DFT results

cubic double perovskite Ba₂LuBiO₆ / MACE-MPA-0 (machine-learned potential) / volume of the unit cell: 638.3 Å³ / number of atoms in the cell: 40
TaNiP (P63/mmc) / PET-OMat-S (machine-learned potential) / volume of the unit cell (Z = 2): 81.13 Å³
La₄Pd₂Zn₂BC (I4/mmm) / DFT (PBEsol) / volume of the unit cell (20 atoms): 448.5 Å³
SiO2 (C2) / BKS (force field) / volume of the unit cell (24 atoms): 423.4 Å³